Calculated properties

KSe3Br (R3m) | SCAN (remark: doubtful) | CBM effective mass: 6.22 m_e